{"formula": "monoclinic Ba3 Ca1 Sr2 Te6", "sg": "C2/m", "xc": "r²SCAN+rVV10", "energy offset between the first and second valence bands [eV]": 0.00}
{"formula": "BaCaZnSb2", "sg": "Cmc21", "case": "electrons", "xc": "HSE06+SOC", "Seebeck coefficient at room temperature and a carrier concentration of 1e+18 cm⁻³ [uV/K]": -370, "Seebeck coefficient at room temperature and a carrier concentration of 1e+19 cm⁻³ [uV/K]": -183, "Seebeck coefficient at room temperature and a carrier concentration of 1e+20 cm⁻³ [uV/K]": -55}
{"formula": "triclinic N1 Sn1 Sr3", "sg": "P-1", "xc": "r²SCAN+rVV10", "tin 5s occupation number per atom": 1.6, "centre of gravity of the occupied Sn 5s states with respect to the top of the valence band [eV]": -6.75, "tin 5p occupation number per atom": 4.0, "centre of gravity of the occupied Sn 5p states with respect to the top of the valence band [eV]": -1.34, "nitrogen 2p occupation number per atom": 4.8, "centre of gravity of the occupied N 2p states with respect to the top of the valence band [eV]": -1.72}
{"formula": "orthorhombic Cr1 Hf1 Na1 O4", "sg": "Pmc2_1", "xc": "PBE+U", "V/N [Å³/atom]": 11.6}
{"formula": "monoclinic Ag2 Ba1 S2 Si1 Te2", "sg": "C2", "xc": "r²SCAN+rVV10", "m* of holes at 12° from the normal to (001) [m_e]": 0.28, "hole effective mass m_h* at 12° from [100] [m_e]": 0.69, "m_h* (∥ b) [m_e]": 0.80}
{"formula": "tetragonal B1 Fe5 Si2", "sg": "I4/mcm", "xc": "r²SCAN+DMFT at 600 K with a fixed double counting", "DMFT luminous transmittance of a 10 nm thick metallic film [%]": 29, "energy gap of the paramagnetic phase in the DMFT optical-response calculation [eV]": 0.0, "DMFT optical conductivity integrated up to 0.5 eV, normalized to the band-structure value [%]": 81, "DMFT absorption coefficient at 5000 nm [per μm]": 28.6, "reflectivity at 5000 nm (DMFT) [%]": 84, "solar absorptance α_s of a planar surface (DMFT) [%]": 46}
{"formula": "orthorhombic ordered Cd0.5Zn0.5S", "sg": "Pna2_1", "case": "at 300 kelvin", "xc": "r2SCAN", "κ_L [W/(m K)]": 9.4, "lattice thermal conductivity κ_pure of isotopically pure material [W/(m K)]": 9.7, "lattice contribution to the thermal conductivity with 100 nm grains [W/(m K)]": 3.7, "lattice contribution to the thermal diffusivity [mm²/s]": 5.5, "volumetric heat capacity at constant volume [MJ/(m³ K)]": 1.70, "heat-capacity-weighted anharmonic phonon linewidth as a percentage of frequency": 1.1}
{"formula": "hexagonal Na1 P1 Sr1", "sg": "P-62m", "xc": "full matrix elements in PBEsol, on HSE06's bands", "electron mobility calculated with full electron–phonon matrix elements [cm²/Vs]": 210}
{"formula": "monoclinic In1 O4 Sb1", "sg": "P2_1/c", "case": "at 600 kelvin", "xc": "r2SCAN", "median heat-carrier MFP [nm]": 26, "median velocity of the phonons responsible for heat conduction [km/s]": 3.4, "median lifetime of heat-carrying phonons [ps]": 7.6}
{"formula": "Sn (100) (I4_1/amd)/Sr4As2O (001) (I4/mmm), lattice match 2", "xc": "r²SCAN+rVV10 with HSE06 band edges", "remark": "this method failed a lab check: a barrier's change between two metals on one substrate", "n-type Schottky barrier [eV]": 0.443, "p-type Schottky barrier [eV]": 1.30}
{"formula": "Cr2NiRh2", "sg": "C2/m", "xc": "r2SCAN", "maximum ρλ over the transport axes [×10⁻¹⁶ Ω m²]": 21.5}
{"formula": "orthorhombic Cu1 Ge1 Ta1", "sg": "Pnma", "xc": "r2SCAN", "rigidity modulus [GPa]": 83.4, "modulus of elasticity [GPa]": 218, "Poisson's ratio": 0.31, "mass per unit volume [g cm⁻³]": 12.1, "incompressibility K [GPa]": 186, "universal anisotropy index A^U": 0.20}